- alpha-nickel monosulfide in P6_3/mmc, no. 194: rev-vdW-DF2 cell volume (Z = 2) 52.88 Å³
- Hf5MnSn3 in P6_3/mcm, no. 193: DFT (PBE) cell volume V 373.5 Å³, number of formula units Z 2, volume per atom 20.75 Å³
- GeMgSr in Pnma, no. 62: r²SCANh volume of the unit cell (Z = 4) 308.3 Å³
- ScSbS3 in C2/m: r²SCAN+rVV10 volume of the conventional unit cell 472.6 Å³, number of formula units Z 4
- O7Sb2Zn2 in C2/m, no. 12: HSE06 hybrid DFT conventional cell volume (22 atoms) 318.9 Å³
- Ga5PtRu4 in P4/mmm, no. 123: SG4 volume of the conventional unit cell 136.0 Å³, number of atoms in the cell 10
- ordered Al0.25Ga0.75Sb in P-43m, no. 215: PET-OMat-S (machine-learned potential) volume of the conventional unit cell 240.7 Å³, number of atoms in the cell 8, volume per atom 30.08 Å³
- CoPdPt in Imm2, no. 44: EAM (force field) unit cell volume 81.26 Å³, number of formula units Z 2
- N2Ta3 in P6_3/mcm, no. 193: r2SCAN meta-GGA unit cell volume 492.0 Å³, number of atoms in the cell 40
- Al24B7CoN32 in P1, no. 1: PBE0 volume of the unit cell (Z = 1) 620.2 Å³
- Ni5Pr in P6/mmm, no. 191: LAK cell volume (Z = 1) 88.68 Å³
- RhCu3Al4 in P4/mmm: r2SCAN meta-GGA unit cell volume 104.2 Å³, number of atoms in the cell 8, volume per atom 13.02 Å³